{"formula": "Li3CeNp2Se6", "sg": "#12", "xc": "r²SCAN shifted to the HSE06 gap", "refractive index at 589 nm normal to the ab plane": 2.62, "refractive index nb at 589 nm": 2.94, "index of refraction along a at a wavelength of 589 nm": 3.68}
{"formula": "Y8SnAs3Te4", "sg": "#166", "xc": "r²SCAN+rVV10", "As 4s-band center vs. EF (occupied states) [eV]": -11.35, "4p orbital population per As atom (occupied states)": 4.0, "As 4p-band center vs. EF (occupied states) [eV]": -3.28, "5s orbital population per Te atom (occupied states)": 1.6, "Te 5s-band center vs. EF (occupied states) [eV]": -12.51, "5p orbital population per Te atom (occupied states)": 4.6}
{"formula": "Zn2Y2Cu2As3P", "sg": "#8", "case": "-1% isotropic strain within the (001) plane", "xc": "PET-OMAD-S (machine-learned potential)", "lowest zone-centre optic mode frequency (negative when imaginary) [cm-1]": 57.48}
{"formula": "P-4m2 Ga2AsP(112) [zincblende (110)] on F-43m GaN(110)", "xc": "r²SCAN+rVV10", "ideal work of separation [J/m^2]": 1.61, "minimum interfacial distance [Å]": 1.93, "interface dipole potential step ΔV [eV]": 0.187}
{"formula": "CuCd2GaSe4", "sg": "#31", "xc": "DFT-r2SCAN", "average volume per atom [Å³/atom]": 25.2}
{"formula": "Ta6Cr5Fe", "sg": "#71", "xc": "DFT-r2SCAN", "Bader partial charge averaged over Ta sites [e]": 0.42, "Bader partial charge averaged over Cr sites [e]": -0.29, "Bader partial charge averaged over Fe sites [e]": -1.03}
{"formula": "C12H10Cl2N2O2", "sg": "P-1", "xc": "r²SCAN+rVV10", "me* [m0]": 9.30}
{"formula": "C40H28MnN2O6", "sg": "#2", "xc": "r²SCAN+rVV10", "2p orbital population per C atom (occupied states)": 2.6, "barycentre of the filled part of the C 2p band referenced to the valence band edge Ev [eV]": -6.27, "2p orbital population per O atom (occupied states)": 4.4, "barycentre of the filled part of the O 2p band referenced to the valence band edge Ev [eV]": -5.52}
{"formula": "Ca3Y2Mg4", "sg": "P-3m1", "xc": "DFT-r2SCAN", "real part ε1 of the complex permittivity for 633 nm light": -4.9, "imaginary part of the dielectric function at 633 nm": 9.9}
{"formula": "Na3TiIr3S8", "sg": "#166", "xc": "DFT-r2SCAN", "convex hull distance ΔE_hull [meV per atom]": 58, "cohesion energy [eV/atom]": 4.47, "D_calc [g/cm3]": 5.55, "DFT+SOC formation energy [eV/atom]": -0.946}
{"formula": "GaSeS", "sg": "#1", "xc": "r²SCAN+rVV10", "formation energy [eV/atom]": -0.55}
{"formula": "AlAs1−xSbx (x = 0.5625)–Zn0.625Cd0.125Mg0.25S0.3125Te0.6875 heterointerface on InAs(110)", "xc": "HSE06 + spin-orbit coupling", "valence band offset Ev(AlAs0.4375Sb0.5625) − Ev(Zn0.625Cd0.125Mg0.25S0.3125Te0.6875) [eV]": 0.684, "theoretical band gap Eg of AlAs0.4375Sb0.5625 [eV]": 1.442, "theoretical band gap Eg of Zn0.625Cd0.125Mg0.25S0.3125Te0.6875 [eV]": 1.702}
{"formula": "BaZn2Ti2O7", "sg": "#44", "xc": "DFT-r2SCAN", "electronic dielectric constant": 4.59, "ionic contribution to the dielectric constant": 17.8, "index of refraction (n)": 2.14, "linear birefringence": 0.207, "reflectivity below the band gap": 0.132, "electronic contribution to the polarizability [Å³ per formula unit]": 19.7}
{"formula": "Hf2NbTe2", "sg": "#139", "xc": "DFT-r2SCAN", "resistivity temperature coefficient α at 300 K [% per K]": 0.35, "resistivity ρ at T = 77 K [μΩ-cm]": 6.8, "lowest 8 nm nanowire resistivity among the three axes at 300 K [μΩ-cm]": 41, "current-weighted carrier mean free path ℓ (300 K) [nm]": 5.9, "Drude scattering time τ at 300 K [fs]": 10, "carrier thermal conductivity at 300 K according to the Wiedemann–Franz law [W/(m·K)]": 19}
{"formula": "La4Mn3TiO12", "sg": "#2", "xc": "r²SCAN+U", "Curie temp. [K]": 195, "MFA critical temperature Tc [K]": 402, "paramagnetic Curie–Weiss temperature [K]": 329, "spin wave (SW) bandwidth WSW [meV]": 115, "spin stiffness D [meV Å²]": 76, "magnetic exchange stiffness (Aex) [pJ/m]": 1.6}
{"formula": "Ca2BiF", "sg": "#14", "case": "point defect Bi_{i}, under the most favorable growth conditions for the defect", "xc": "r²SCAN+rVV10 with HSE06 band edges", "defect formation energy with EF halfway between the VBM and CBM [eV]": 1.90}